Formula & Symmetry & System & Theory & HSE06 absorption coefficient at 589 nm [per μm] & Independent-particle optical dielectric constant from the HSE06 band structure & Constringence from HSE06 hybrid-functional bands \\
\hline
O6 Sc2 W1 & #136 & wavelength: 589 & HSE06 with independent particles & 0 & 4.52 & 23.9 \\